{"compound": "CoScC2", "space_group": "P4/nmm, no. 129", "method": "r2SCAN meta-GGA", "remark": "without LO-TO splitting", "highest phonon wavenumber at q = 0 (without LO–TO splitting) [cm^-1]": 1202}
{"compound": "VSnAgO5", "space_group": "C2/c, no. 15", "method": "r2SCAN meta-GGA", "remark": "has imaginary modes; without LO-TO splitting", "highest phonon wavenumber at q = 0 (without LO–TO splitting) [cm^-1]": 893}
{"compound": "B2PAs", "space_group": "P-4m2, no. 115", "system": "at 12 GPa", "method": "SOGGA11", "remark": "without LO-TO splitting", "highest phonon wavenumber at q = 0 (without LO–TO splitting) [cm^-1]": 807}
{"compound": "HfEr2S5", "space_group": "Pnma, no. 62", "method": "r2SCAN meta-GGA", "remark": "without LO-TO splitting", "highest phonon wavenumber at q = 0 (without LO–TO splitting) [cm^-1]": 373}
{"compound": "Mg2Si2PSbAs2", "space_group": "C2, no. 5", "system": "(001)-plane biaxial strain: +3%", "method": "r2SCAN meta-GGA", "remark": "without LO-TO splitting", "highest phonon wavenumber at q = 0 (without LO–TO splitting) [cm^-1]": 417}
{"compound": "NaMg2AlS4", "space_group": "I-42m", "system": "+2.4% biaxial strain in the (100) plane", "method": "DFT (PBEsol)", "remark": "without LO-TO splitting", "highest phonon wavenumber at q = 0 (without LO–TO splitting) [cm^-1]": 430}
{"compound": "InAlLa2O6", "space_group": "P21/c, no. 14", "method": "r2SCAN meta-GGA", "remark": "without LO-TO splitting", "highest phonon wavenumber at q = 0 (without LO–TO splitting) [cm^-1]": 685}
{"compound": "Ga2AuPt3Mg4", "space_group": "C2, no. 5", "system": "(001)-plane biaxial strain: +2%", "method": "PET-OMAD-S (machine-learned potential)", "remark": "without LO-TO splitting", "highest phonon wavenumber at q = 0 (without LO–TO splitting) [cm^-1]": 282}
{"compound": "TiMo3", "space_group": "P4/mmm", "method": "r2SCAN meta-GGA", "remark": "without LO-TO splitting", "highest phonon wavenumber at q = 0 (without LO–TO splitting) [cm^-1]": 302}
{"compound": "Pt13Pd2", "space_group": "P-1, no. 2", "method": "PET-OMat-S (machine-learned potential)", "remark": "without LO-TO splitting", "highest phonon wavenumber at q = 0 (without LO–TO splitting) [cm^-1]": 186}
{"compound": "Rh4SrP3", "space_group": "P4/mmm, no. 123", "method": "DFT (PBEsol)", "remark": "without LO-TO splitting", "highest phonon wavenumber at q = 0 (without LO–TO splitting) [cm^-1]": 404}
{"compound": "V3ZrO9", "space_group": "Cc, no. 9", "method": "r2SCAN+U", "remark": "without LO-TO splitting", "highest phonon wavenumber at q = 0 (without LO–TO splitting) [cm^-1]": 1018}